BaCe4Y4 (I4/mmm, #139) / SevenNet-0 (machine-learned potential) (remark: doubtful: it relaxed to a cell whose proportions differ from the given one's by over 8%; without LO-TO splitting) / highest optical phonon frequency at Γ 117 cm⁻¹